DFT-r2SCAN gives Fe2Ga9 (P21/c) a conventional cell volume of 346.3 Å³ and a number of formula units Z of 2.
DFT-r2SCAN gives Ti2Fe5GaB2 (P4/mbm) a conventional cell volume (20 atoms) of 215.8 Å³.
DFT-HSE06 gives Cd3Sn2PbAs3Sb3 (Cm) a conventional cell volume (Z = 2) of 770.7 Å³.
DFT-PBE gives ZrOHCl (Pmm2) a conventional cell volume (4 atoms) of 57.10 Å³.
r²SCAN+U+rVV10 predicts that KPuVBr6 (P-31c) has a conventional cell volume (18 atoms) of 608.2 Å³.
PET-OMat-S (machine-learned potential) predicts that Ge5S4Se (I4/mmm) has a conventional cell volume of 414.3 Å³, a number of formula units Z of 2 and a volume per atom of 20.71 Å³.
DFT-r2SCAN predicts that Ga3Al2As4Sb (Imm2) has a conventional cell volume (20 atoms) of 480.1 Å³.
r²SCAN+U predicts that Sc2V2O7 (C2/m) has a conventional cell volume of 280.3 Å³ and a number of formula units Z of 2.
DFT-HSE06 predicts that HfTiAl2 (Cmmm) has a conventional cell volume (8 atoms) of 139.9 Å³.
DFT-r2SCAN predicts that Nb2InB (P63/mmc) has a conventional cell volume of 132.2 Å³ and a number of formula units Z of 2.
DFT-r2SCAN predicts that KRbAl2Si2 (P4mm) has a conventional cell volume of 157.0 Å³ and a number of atoms in the cell of 6.
DFT (LDA) gives ordered AlP0.5As0.5 (R3m) a conventional cell volume (hexagonal axes) of 254.4 Å³ and a number of atoms in the cell of 12.
DFT-r2SCAN gives NaLi2InCl6 (R3) a conventional cell volume (hexagonal axes) of 662.1 Å³ and a number of formula units Z of 3.
r²SCAN+rVV10 gives BaMg2Pt (Cmcm) a conventional cell volume of 422.1 Å³ and a number of atoms in the cell of 16.
DFT-PBEsol predicts that Mo2MnVPt4 (Cmmm) has a conventional cell volume of 228.7 Å³ and a number of formula units Z of 2.
DFT (LDA) gives Cs2Mg4In2P3 (I4/mmm) a conventional cell volume of 615.3 Å³ and a number of atoms in the cell of 22.
SevenNet-l3i5 (machine-learned potential) predicts that In2O3 (C2/m) has a conventional cell volume (20 atoms) of 275.8 Å³.
DFT-PBE predicts that Li2BaMgAsPO8 (P3) has a conventional cell volume of 171.9 Å³ and a number of formula units Z of 1.
r²SCAN+U predicts that orthorhombic ErCoO3 has a conventional cell volume (Z = 4) of 200.6 Å³ and a volume per atom of 10.03 Å³.
r²SCAN+rVV10 predicts that NaBiS2 (R-3m) has a conventional cell volume (hexagonal axes, 12 atoms) of 280.7 Å³.
DFT-r2SCAN predicts that Rh3Sn2Si (P1) has a conventional cell volume (Z = 4) of 385.0 Å³ and a volume per atom of 16.04 Å³.
DFT-r2SCAN predicts that Pm3DyO6 (R-3) has a conventional cell volume (hexagonal axes, Z = 6) of 978.0 Å³.
PET-MAD-S 1.6 (machine-learned potential) predicts that MgGaAlSe3Te (P1) has a conventional cell volume of 191.4 Å³ and a number of atoms in the cell of 7.
DFT-r2SCAN predicts that MgRuPb2O6 (C2/m) (remark: doubtful) has a conventional cell volume of 246.0 Å³ and a number of atoms in the cell of 20.